Simulation summary

1. Ni2In-type MnNiSi: r²SCAN (remark: other calculations of this phase find no net moment) net moment 3.57 μB/formula unit
2. monoclinic H2 Li1 V1 [No. 12]: r²SCAN magnetic moment per formula unit 0.00 μB
3. GdRuNiSi2 [I-4m2]: GGA-PBE (remark: another spin order may be lower) magnetic moment per formula unit 7.11 μB
4. tetragonal Pt1 Zr2 [No. 140]: r²SCAN M_tot per f.u. 0.00 Bohr magnetons
5. Pb2FeBiO6 [C2/m]: GGA-PBEsol (remark: not the ground state) magnetic moment 2.97 μB/formula unit
6. trigonal Pt1 Se6 Sn1 V1 [No. 156]: r2SCAN+rVV10 (remark: another spin order may be lower) total magnetic moment 1.25 μB/formula unit
7. orthorhombic B4 In1 O7 [No. 31]: r²SCAN net magnetic moment 0.00 μB per formula unit
8. cubic N1 Na3 O9 P3 V1 [No. 198]: r2SCAN+U total spin moment 2.00 μB per formula unit
9. rhombohedral Cu1 P1 Se3 [No. 148]: r2SCAN+rVV10 total magnetic moment 0.00 μB per formula unit
10. orthorhombic Cl4 Mg1 Na2 [No. 55]: r²SCAN magnetic moment 0.00 μB/formula unit
11. tetragonal Ba1 Cu2 S2 [No. 139]: r²SCAN magnetic moment 0.00 μB/formula unit
12. triclinic Al7 Bi1 In1 La7 O24 [No. 1]: r2SCANh net magnetic moment 0.00 μB per formula unit
13. Cs2NiCl5 [P4/mmm]: r2SCAN+U+rVV10 total magnetic moment per formula unit 0.00 μB
14. Mo2S3 [P21/m]: HSEsol magnetic moment per formula unit 0.34 μB
15. tetragonal Co1 La1 Ni1 P2 [No. 119]: HSE12 magnetic moment 2.10 μB/formula unit
16. Ti3Sn3Os2O16 [Pmm2]: r2SCAN+rVV10 magnetic moment 0.00 μB per formula unit
17. CrSi2 [P4/mmm]: GGA-PBEsol (remark: not the ground state) net magnetic moment 1.44 μB/formula unit
18. cubic potassium aluminate (KAlO2) [No. 227]: r²SCAN total spin moment per formula unit 0.00 μB
19. monoclinic Cd1 F12 Ir2 [No. 15]: r²SCAN magnetic moment 0.00 μB per formula unit
20. Gd3Pd3Cd2Sn [Amm2]: GGA-PBEsol (remark: another spin order may be lower) magnetic moment 21.60 μB/formula unit
21. monoclinic Fe7 Ge3 [No. 12]: r²SCAN magnetic moment 18.44 μB/formula unit
22. orthorhombic Ca4 Co6 O13 [No. 42]: PBE+U total spin moment 0.00 μB/formula unit
23. Ba2IrAu [P-3m1]: r²SCAN net moment per formula unit 0.00 μB
24. cubic cesium dodecaborate (Cs2B12H12) [No. 202]: r²SCAN magnetic moment 0.00 μB per formula unit